Q: What does DFT-r2SCAN give for NiGaGe (#216)?
A: The total magnetic moment per formula unit is 0.00 μB.